Calculated properties

Crystal  Space group  Functional  Ratio of POP to total scattering rate for electrons in the pristine crystal at T = 600 K [%]  AMSET n-type PF_best/PF_worst at 600 K and the optimal doping for the best axis  Peak n-type thermoelectric power factor S²σ at 600 K along the most favorable axis, from AMSET [μW/(cm K²)]  Electrical conductivity at an electron concentration of 10¹⁹ cm⁻³ and 600 K (AMSET) [S/cm]  AMSET carrier mobility at an n-type doping level of 10¹⁹ cm⁻³ and T = 600 K [cm²/Vs]
Ag2BeSnS4  I-42m  AMSET without the carriers' screening of phonons (r²SCAN's bands fitted to HSE06's, with spin-orbit coupling)  96  2.1  5.6  89  55